First-principles data

1. Zr3AlC2 MAX phase (space group P63/mmc), substitutional chromium on the aluminum site (CrAl), 1 of 6 replaced: HSE06 ΔE_sub 1.89 eV
2. ordered Sn0.25Ge0.3125Si0.4375 (space group P3m1), substitutional lead on the silicon site (PbSi) (site 5 of 7), 1 of 21 replaced: WC (remark: doubtful: it includes the strain energy of another functional's geometry) ΔE_sub 0.44 eV
3. Ca2Pt2In3Sn (space group Cm), Zr substituting for Ca (next to 8 In, 3 Pt and 2 Sn), 1 in 8: PET-OMAD-S (machine-learned potential) ΔE_sub 1.03 eV
4. ordered Cs0.4Li0.6Br (space group C2/m), substitutional sulfur on the bromine site (SBr) (4-fold site), 1 of 15 replaced: LDA (remark: doubtful: it includes the strain energy of another functional's geometry) ΔE_sub 3.06 eV
5. Heusler ScPd2Sn, substitutional tungsten on the scandium site (WSc), 1 of 8 replaced: SevenNet-l3i5 (machine-learned potential) ΔE_sub 3.67 eV
6. W5Al2C3 (space group R-3m), Mo substituting for W (site 3 of 3), 1 in 20: HSE06 (remark: doubtful: the cells may differ in a second way, such as a distortion that only some of them made, so their differences needn't come from the stated change) ΔE_sub -0.90 eV
7. ZrPd3Ge2 (space group Pmc21), Ti substituting for Zr, 1 in 4: PBEsol ΔE_sub 0.56 eV
8. Ba2SrSb2 (space group P-3m1), Bi substituting for Sb, 1 in 12: LDA (remark: doubtful: it includes the strain energy of another functional's geometry) ΔE_sub 0.28 eV
9. U2Co2In (space group P4/mbm), substitutional yttrium on the uranium site (YU), 1 of 12 replaced: PET-MAD-S 1.6 (machine-learned potential) ΔE_sub -1.72 eV
10. KNaEuNbO5 (space group P4/nmm), substitutional tin on the niobium site (SnNb), 1 of 4 replaced: PBEsol ΔE_sub 5.96 eV
11. Ba2Ag2NiO2Se2 (space group I4/mmm), substitutional sulfur on the selenium site (SSe), 1 of 8 replaced: HSE06 (remark: doubtful: it includes the strain energy of another functional's geometry) ΔE_sub 0.20 eV
12. GaAl2Sb3 (space group P2), substitutional indium on the gallium site (InGa), 1 of 4 replaced: PBEsol ΔE_sub 0.14 eV
13. CsCu3S2 (space group P-3m1), substitutional selenium on the sulfur site (SeS), 1 of 12 replaced: r²SCAN ΔE_sub 0.36 eV
14. InGaZnO4 (space group R3m), substitutional iron on the gallium site (FeGa), 1 of 7 replaced: WC (remark: doubtful: it includes the strain energy of another functional's geometry) ΔE_sub 1.62 eV
15. Al8C3N4 (space group R-3m), substitutional chlorine on the carbon site (ClC) (4-fold site), 1 of 12 replaced: r²SCAN ΔE_sub 2.01 eV
16. Ag3AsO4 (space group P-43n), substitutional tungsten on the arsenic site (WAs), 1 of 4 replaced: PBEsol ΔE_sub -2.63 eV
17. Ta14AuS2 (space group R-3), Te substituting for S, 1 in 4: HSE06 ΔE_sub 3.28 eV
18. RbCo2Se2 (space group I4/mmm), substitutional tellurium on the selenium site (TeSe), 1 of 10 replaced: PET-OMat-S (machine-learned potential) ΔE_sub 0.54 eV
19. α-cristobalite SiO2 (space group P41212), substitutional platinum on the silicon site (PtSi), 1 of 8 replaced: MACE-MPA-0 (machine-learned potential) ΔE_sub 9.46 eV
20. ordered CdS0.6Se0.4 (space group Cm), substitutional arsenic on the sulfur site (AsS) (site 1 of 2), 1 of 9 replaced: LDA (remark: doubtful: it includes the strain energy of another functional's geometry) ΔE_sub 2.42 eV
21. LiLuPdGe (space group F-43m), substitutional calcium on the lutetium site (CaLu), 1 of 8 replaced: HSE06 ΔE_sub 0.74 eV
22. LaZnIn (space group P63mc), Mg substituting for Zn, 1 in 8: PBEsol ΔE_sub 0.38 eV
23. FePt2Ni (space group P4/mmm), substitutional cobalt on the iron site (CoFe), 1 of 8 replaced: BEEF-vdW (remark: doubtful: it includes the strain energy of another functional's geometry) ΔE_sub 0.56 eV
24. RuRh5Al6 (space group Immm), Ge substituting for Al (next to 6 Rh and 2 Ru), 1 in 12: PET-OMAD-S (machine-learned potential) ΔE_sub 1.13 eV
25. Zn4As2Se (space group Cmcm), substitutional bismuth on the arsenic site (BiAs) (6-fold site), 1 of 8 replaced: r²SCAN ΔE_sub 1.16 eV
26. TaNbW2 (space group F-43m), Ti substituting for Nb, 1 in 8: r²SCAN+SOC ΔE_sub 0.14 eV
27. HfNi2Si2 (space group I4/mmm), substitutional manganese on the silicon site (MnSi), 1 of 10 replaced: r²SCAN ΔE_sub 2.30 eV
28. La3FeAl3Si2 (space group P31m), substitutional germanium on the silicon site (GeSi), 1 of 6 replaced: LDA ΔE_sub -0.29 eV
29. stannite Cu2HgGeS4 (space group I-42m), substitutional zinc on the copper site (ZnCu), 1 of 8 replaced: PBEsol+D3(BJ) (remark: doubtful: it includes the strain energy of another functional's geometry) ΔE_sub 0.09 eV
30. Ag2Ga2SSe3 (space group C2), In substituting for Ga, 1 in 8: PBEsol ΔE_sub 0.27 eV
31. ZrNbCo4 (space group F-43m), Sc substituting for Zr, 1 in 4: HSE06 (remark: doubtful: it includes the strain energy of another functional's geometry) ΔE_sub -0.03 eV
32. Pb5SnS2Te4 (space group Pm), substitutional bismuth on the lead site (BiPb) (site 3 of 5), 1 of 10 replaced: PBEsol ΔE_sub 0.78 eV